Compound  Symmetry  Functional  net magnetization [μB/atom]
LaBO<sub>3</sub> (lanthanum orthoborate)  No. 160  r²SCAN  0.0